First-principles data

Mn5UP3 (space group Pnma)
functional: DFT-r2SCAN
energy above hull (E_hull): 0.0 meV atom⁻¹
energy of cohesion: 4.23 eV atom⁻¹
electronic DOS g(EF): 0.49 per eV per atom
band-structure Sommerfeld coefficient γ_band: 10.44 mJ/(mol K²)
volumetric mass density: 7.97 g/cc
E_form (SOC): -0.702 eV atom⁻¹

Ca2MgPd3 (space group R-3m)
functional: DFT-r2SCAN
energy above hull (E_hull): 0.0 meV atom⁻¹
energy of cohesion: 3.72 eV atom⁻¹
electronic DOS g(EF): 0.32 per eV per atom
band-structure Sommerfeld coefficient γ_band: 4.44 mJ/(mol K²)
volumetric mass density: 5.96 g/cc

Sn3Pt4Sr2Si (space group P-4m2)
functional: DFT-r2SCAN
energy above hull (E_hull): 71 meV atom⁻¹
energy of cohesion: 4.90 eV atom⁻¹
electronic DOS g(EF): 0.41 per eV per atom
band-structure Sommerfeld coefficient γ_band: 9.7 mJ/(mol K²)
volumetric mass density: 10.07 g/cc
E_form (SOC): -0.800 eV atom⁻¹

ZnO3H4 (space group R3)
functional: a learned potential, harmonic, at constant volume, without any electrons' part, on a structure that the potential relaxed and DFT didn't
constant-volume heat capacity CV at 298 K (MLIP, harmonic approximation): 106.4 J/(mol K)

Sn2InV9 (space group P-3c1), double counting: fixed, bands: pbesol, kelvin: 600
functional: PBEsol+DMFT at 600 K with a fixed double counting
magnetic-ion PDOS normalized to the total DOS at the poorer DMFT gap edge (0 when the gap is absent or determined by a wide band): 0.00 %
electronic heat capacity coefficient by DMFT: 60 mJ/(mol K²)

Mg7Sr6Na5 (space group P-3m1)
functional: r2SCAN, quasi-harmonic to first order, at constant pressure, with the electrons' part, if any
r2SCAN isobaric heat capacity at 300 K: 461 J/(mol K)

Ta3ScCa4N8 (space group R-3m)
functional: DFT-r2SCAN
energy above hull (E_hull): 19 meV atom⁻¹
energy of cohesion: 6.22 eV atom⁻¹
electronic DOS g(EF): 0.19 per eV per atom
band-structure Sommerfeld coefficient γ_band: 7.0 mJ/(mol K²)
volumetric mass density: 7.32 g/cc
E_form (SOC): -1.554 eV atom⁻¹

AlPdSrBa (space group R3m)
functional: r2SCAN+rVV10
energy above hull (E_hull): 52 meV atom⁻¹
energy of cohesion: 3.54 eV atom⁻¹
electronic DOS g(EF): 0.67 per eV per atom
band-structure Sommerfeld coefficient γ_band: 6.28 mJ/(mol K²)
volumetric mass density: 4.14 g/cc

Rh2MgSb (space group Fm-3m)
functional: DFT-r2SCAN
energy above hull (E_hull): 67 meV atom⁻¹
energy of cohesion: 4.33 eV atom⁻¹
electronic DOS g(EF): 0.54 per eV per atom
band-structure Sommerfeld coefficient γ_band: 5.12 mJ/(mol K²)
volumetric mass density: 9.30 g/cc
E_form (SOC): -0.534 eV atom⁻¹

Al18Ti2Mg3 (space group Fd-3m)
functional: DFT-r2SCAN
phonon entropy Sph(50 K): 23 J/(mol K)
phonon entropy Sph(100 K): 133 J/(mol K)
phonon entropy Sph(200 K): 386 J/(mol K)
phonon entropy Sph(298 K): 580 J/(mol K)
phonon entropy Sph(600 K): 957 J/(mol K)
phonon entropy Sph(1000 K): 1244 J/(mol K)

Sc5As3 (space group Pnma)
functional: DFT-r2SCAN
energy above hull (E_hull): 0.0 meV atom⁻¹
energy of cohesion: 4.84 eV atom⁻¹
electronic DOS g(EF): 0.71 per eV per atom
band-structure Sommerfeld coefficient γ_band: 13.28 mJ/(mol K²)
volumetric mass density: 4.71 g/cc

ordered ZrBr1.5Cl1.5 (space group P-62m)
functional: r2SCAN+rVV10
Cv (T = 50 K): 38.4 J/(mol K)
Cv (T = 100 K): 67.2 J/(mol K)
Cv (T = 200 K): 88.4 J/(mol K)
Cv (T = 298 K): 94.0 J/(mol K)
Cv (T = 600 K): 98.4 J/(mol K)
Cv (T = 1000 K): 99.2 J/(mol K)